## rhombohedral Y3Sc3Zn2N2 in No. 166, m/n superlattice, m = 2, n = 2
optB88-vdW results
average DOS within approximately ±0.4 eV of the Fermi level: 0.778 states/eV per atom

## trigonal Fe8Ga7BTe8O48(10-11) surface in No. 143
r2SCAN results
remark: may be polar
surface energy: 1.0 J/m2

## tetragonal Ba3Mg in No. 123
r2SCAN results
formation enthalpy: 0.0 eV/atom

## cubic Cs2PtF6 in No. 225
vdW-DF results
me*: 4.28 m_e